Crystal	Space group	Case	Method	Remark	Result
triclinic Sr4Hf3SnO12	P-1	-	r²SCAN	-	C24 1.7 GPa; C25 -0.1 GPa; C26 0.3 GPa; C34 2.0 GPa; C35 0.0 GPa; C36 -1.1 GPa
KPb2NpBr8	P2/m	-	r2SCAN+U	-	magnetization 0.10 T
monoclinic YSc2H3I6	Cm	-	optB86b-vdW	-	direction-averaged hole mass mh (harmonic mean) 1.288 mₑ
cubic AgBi5Se8	F-43m	-	r2SCAN+rVV10	-	ΔEf -0.34 eV atom⁻¹
tetragonal Pr2O2Te	I4/mmm	point defect v_O	DD-RSH-CAM	further charges may be stable; 4f levels left out	E(2+/1+) - E_VBM 0.77 eV; E_CBM - E(2+/1+) 1.89 eV; E(1+/0) - E_VBM 1.72 eV; E_CBM - E(1+/0) 0.95 eV
rock-salt NdSb(100) with a cubic ZrMo2(111) overlayer	-	-	r2SCAN+rVV10	-	work of separation 2.46 J m⁻²; smallest cross-interface atomic separation 2.69 angstrom; work function difference (film minus the substrate) 0.78 eV
Pr2US5	Pnma	-	r²SCAN	-	C11 110 GPa; C12 55.3 GPa; C13 45.0 GPa; C22 151 GPa; C23 51.7 GPa; C33 127 GPa
orthorhombic Ca2BN2F	Pnma	calculated at 300 K	r²SCAN	-	lattice thermal conductivity κL of an individual 100 nm crystallite along the a axis 3.1 W/m-K; intragranular κ_lat along the b axis (grain size 100 nm) 5.7 W/m-K; lattice thermal conductivity κL of an individual 100 nm crystallite along the c axis 2.2 W/m-K
orthorhombic Ca2RhCuIn	Imm2	(010) surface, outermost layer Ca, subsurface RhCuIn	r²SCAN	-	specific surface energy 0.75 J m⁻²
defect chalcopyrite ZnGa2S4	I-4	Al on Zn's site	HSE	further charges may be stable	E(1+/1−) - E_VBM 3.46 eV; E_CBM - E(1+/1−) 0.08 eV
monoclinic La2AgPtO6	C2/m	-	r²SCAN	-	per-atom electron population of the occupied Ag(4d) states 9.4; barycentre of the filled part of the Ag 4d band referenced to the valence band edge Ev -3.56 eV; per-atom electron population of the occupied La(5d) states 1.1; barycentre of the filled part of the La 5d band referenced to the valence band edge Ev -3.38 eV; per-atom electron population of the occupied La(4f) states 0.2; barycentre of the filled part of the La 4f band referenced to the valence band edge Ev -2.50 eV
LiPuO2	P21/c	-	r²SCAN	-	electron effective mass along a direction 5° from [10−1] 1.2 mₑ; electron effective mass along b 6.5 mₑ; electron effective mass along a direction 2° from [101] 8.8 mₑ
tetragonal Ca2CuNSe	P4/mmm	-	r²SCAN	-	Cu NQCC (absolute value) 58.7 MHz; highest nuclear quadrupole resonance frequency of copper 29.4 MHz; zz component of the N electric-field-gradient tensor in its principal axis system 4.12 ×10²¹ V/m²; N quadrupolar asymmetry parameter ηQ 0.00; N NQCC (absolute value) 2.04 MHz; highest nuclear quadrupole resonance frequency of nitrogen 1.53 MHz
RhSCl	P3m1	-	r2SCAN+rVV10	-	energy above the convex hull 11 meV per atom; energy of cohesion 4.19 eV atom⁻¹; volumetric mass density 4.93 g cm⁻³
Zr3NiRhAuAl3	P-6	-	r²SCAN	-	Zr 4d partial density of states at the Fermi level per eV per Zr atom 0.40; Ni 3d partial density of states at the Fermi level per eV per Ni atom 0.20; Rh 4d partial density of states at the Fermi level per eV per Rh atom 0.19; Au 5d partial density of states at the Fermi level per eV per Au atom 0.076; Al 3p partial density of states at the Fermi level per eV per Al atom 0.13
tetragonal Be4ZnTe5	I-4m2	-	r²SCAN	-	direction-averaged hole mass mh (harmonic mean) 0.311 mₑ; median of the optical transition energies 5.509 eV